Computed values

| Compound | Method | Total spin moment [μB/formula unit] |
|---|---|---|
| 2H-tin(IV) sulfide | optB88-vdW | 0.00 |